## monoclinic Ta6Ru5Rh (C2/m)
r²SCAN results
shear modulus: 96.5 GPa
tensile modulus: 258 GPa
Poisson's ratio σ: 0.34
ρ_calc: 14.9 g/cm3
bulk modulus (K): 266 GPa
universal elastic anisotropy index: 0.23

## cubic ScZrFeCo (F-43m)
r²SCAN results
shear modulus: 66.4 GPa
tensile modulus: 167 GPa
Poisson's ratio σ: 0.25
ρ_calc: 6.58 g/cm3
bulk modulus (K): 113 GPa
universal elastic anisotropy index: 0.25

## cubic EuPb3 (Pm-3m)
r²SCAN results
shear modulus: 23.3 GPa
tensile modulus: 59.3 GPa
Poisson's ratio σ: 0.27
ρ_calc: 10.7 g/cm3
bulk modulus (K): 43.4 GPa
universal elastic anisotropy index: 0.08

## Ni5PtSn2 (I4/mmm)
r²SCAN results
shear modulus: 86.7 GPa
tensile modulus: 226 GPa
Poisson's ratio σ: 0.30
ρ_calc: 11.3 g/cm3
bulk modulus (K): 192 GPa
universal elastic anisotropy index: 0.26

## CaIr3Si2 (P6/mmm)
r²SCAN results
shear modulus: 108 GPa
tensile modulus: 274 GPa
Poisson's ratio σ: 0.27
ρ_calc: 11.4 g/cm3
bulk modulus (K): 195 GPa
universal elastic anisotropy index: 0.12

## monoclinic Ca3Ag7Zn4 (C2/m)
r²SCAN results
shear modulus: 22.0 GPa
tensile modulus: 59.4 GPa
Poisson's ratio σ: 0.35
ρ_calc: 6.74 g/cm3
bulk modulus (K): 66.7 GPa
universal elastic anisotropy index: 0.36

## monoclinic La4BiSbAs2 (P2/m)
r2SCAN+rVV10 results
shear modulus: 37.1 GPa
tensile modulus: 93.0 GPa
Poisson's ratio σ: 0.25
ρ_calc: 6.65 g/cm3
bulk modulus (K): 62.7 GPa
universal elastic anisotropy index: 1.1

## tetragonal ScHfIr2 (P4/mmm)
r²SCAN results
shear modulus: 78.3 GPa
tensile modulus: 206 GPa
Poisson's ratio σ: 0.32
ρ_calc: 14.8 g/cm3
bulk modulus (K): 185 GPa
universal elastic anisotropy index: 0.10

## orthorhombic Y2Zn2Sn (Cmmm)
r²SCAN results
shear modulus: 39.6 GPa
tensile modulus: 100 GPa
Poisson's ratio σ: 0.26
ρ_calc: 6.35 g/cm3
bulk modulus (K): 69.2 GPa
universal elastic anisotropy index: 0.51

## orthorhombic SrNiN (Pnma)
r²SCAN results
shear modulus: 37 GPa
tensile modulus: 96 GPa

## tetragonal Tl2CdSnTe4 (I-42m)
r2SCAN+rVV10 results
shear modulus: 15 GPa
tensile modulus: 38 GPa

## orthorhombic Sc3ZnGa (Cmcm)
r²SCAN results
shear modulus: 47.5 GPa
tensile modulus: 118 GPa
Poisson's ratio σ: 0.24
ρ_calc: 4.52 g/cm3
bulk modulus (K): 76.3 GPa
universal elastic anisotropy index: 1.5

## monoclinic YPd8Au2 (C2/m)
r²SCAN results
shear modulus: 48.0 GPa
tensile modulus: 131 GPa
Poisson's ratio σ: 0.36
ρ_calc: 12.4 g/cm3
bulk modulus (K): 158 GPa
universal elastic anisotropy index: 1.3

## LaYPd4Sn2 (P-6m2)
r²SCAN results
shear modulus: 39.2 GPa
tensile modulus: 104 GPa
Poisson's ratio σ: 0.33
ρ_calc: 8.77 g/cm3
bulk modulus (K): 101 GPa
universal elastic anisotropy index: 0.11

## cubic IrAsSe (P2_13)
r2SCAN+rVV10 results
shear modulus: 113 GPa
tensile modulus: 279 GPa

## hexagonal Ti6FeSb2 (P-62m)
r²SCAN results
shear modulus: 56.8 GPa
tensile modulus: 148 GPa
Poisson's ratio σ: 0.30
ρ_calc: 6.22 g/cm3
bulk modulus (K): 123 GPa
universal elastic anisotropy index: 0.61